DFT results

melt-quenched amorphous LaO (atomic ratio La:O = 40:60), Cr_La defect; HSE06 (remark: this method missed its lab check; a learned potential made the glass; only 3 of 6 sites gave a value; often inside a band); σ[ε_vert(+2→+3) − E_VBM] over sites 0.08 eV